YCo3Zn2 [P6/mmm]; r²SCAN with spin–orbit coupling; Co orbital moment for magnetization along the c axis 0.081 Bohr magnetons; mL(Co) with spins along the a direction 0.073 Bohr magnetons
rock-salt thulium phosphide; DFT-r2SCAN; reflectance at 450 nm 34 %; reflectance at 550 nm 35 %; reflectance at 633 nm 37 %; reflectance at 650 nm 38 %
YbZnPb [P6_3mc, No. 186]; r²SCAN with spin–orbit coupling (remark: The undoped crystal's own electrons and holes change the coefficient by 10 μV/K or more up to 10²¹ per cm³ at 300 K, up to 10²¹ at 600 K and up to 10²¹ at 900 K, and the second set's often at heavier doping and lower temperature too. Those values, of which some even have their sign reversed, hang on the overlap, and on giving electrons and holes the same relaxation time. r2SCAN can close a real gap); thermopower S (undoped, T = 300 K) -57 uV/K; thermopower S (undoped, T = 600 K) -69 uV/K; thermopower S (undoped, T = 900 K) -69 uV/K
Th2In [I4/mcm, No. 140]; DFT-r2SCAN; In NQCC (absolute value) 206 MHz; highest-frequency In NQR line 34.4 MHz
Cs2PdI2Cl4 [I4/mmm], holes; HSE06 with spin–orbit coupling; thermopower at 900 K for a doping level of 1e+18 cm⁻³ 726 uV/K; thermopower at 900 K for a doping level of 1e+19 cm⁻³ 563 uV/K; thermopower at 900 K for a doping level of 1e+20 cm⁻³ 367 uV/K; thermopower at 900 K for a doping level of 1e+21 cm⁻³ 185 uV/K
ScMgRh4 [F-43m, No. 216]; DFT-r2SCAN; scandium 3d density of states at the Fermi energy per eV per scandium atom 0.31; rhodium 4d density of states at the Fermi energy per eV per rhodium atom 0.76
GaGeSb [P-3m1, No. 164]; PET-OMAD-S (machine-learned potential); formation energy -0.01 eV atom⁻¹
C8H7Br3N2O3 [P-1]; r²SCAN+rVV10 shifted to the HSE06 gap; static refractive index n(0) 1.75; high-frequency dielectric constant ε∞ 3.07; index of refraction n for 589 nm light 1.79; long-wavelength birefringence 0.288; Δn at 589 nm 0.331; V-number 25
Ba2Mg(OH)6 [P2_1/c, No. 14]; DFT-r2SCAN; volume per atom 10.4 Å3/atom
WMoRh [I4mm, No. 107]; DFT-r2SCAN; tungsten 5d density of states at the Fermi energy per eV per tungsten atom 0.33; molybdenum 4d density of states at the Fermi energy per eV per molybdenum atom 0.39; rhodium 4d density of states at the Fermi energy per eV per rhodium atom 0.26
trigonal yttrium oxyfluoride, Y 3d5/2 photoelectron line; DFT-HSE06; binding energy relative to the valence band maximum 153.41 eV
C12H9Cl2NO4 [P-1, No. 2]; r²SCAN+rVV10; average atomic basin volume of carbon from Bader analysis 9.1 Å3; average atomic basin volume of hydrogen from Bader analysis 5.1 Å3; average atomic basin volume of oxygen from Bader analysis 16.4 Å3; average atomic basin volume of nitrogen from Bader analysis 13.2 Å3; average atomic basin volume of chlorine from Bader analysis 28.7 Å3
Ba5GeBi2 [Pnma, No. 62]; r²SCAN+rVV10; computed lowest direct energy gap with spin–orbit effects 0.47 eV
Y2RhSe [Cmcm, No. 63]; DFT-r2SCAN; unscreened free-carrier plasma energy ħω_p 3.61 eV; lowest bare plasma energy over all polarisations 1.68 eV; lowest bulk plasmon energy 12.61 eV; solar absorptance of an opaque sample 53 %; luminous transmittance of a 10 nm thick film 37 %; width of the photon-energy range with hyperbolic dispersion 0.20 eV
LiF(100) (Fm-3m)/ZnTe(100) (F-43m) stack; r²SCAN+rVV10; work of separation 0.276 J/m^2; shortest film–substrate distance 2.24 Å; interfacial dipole energy -1.39 eV
CaCo4In6 [I-42m, No. 121]; DFT-r2SCAN; average Ca Bader charge 1.35 e; average Co Bader charge -0.39 e; average In Bader charge 0.03 e